DFT results

When Zn3ScAlO6 (space group R3m) is calculated with r2SCAN, static, by perturbation theory, the maximum static nonlinear optical coefficient d over all directions for parallel polarisations is 1.16 pm/V and the zero-frequency second-order non-linear optical coefficient d of the powder is 0.93 pm/V.